DFT results

When A15 Ti₃Au is calculated with HSE06, the spin moment of Ti is 0.53 μB.

We ran PBE+D3 on CsCl-type TiCo and found that its spin moment of Ti is 0.01 μB and its spin moment of Co is 0.90 μB.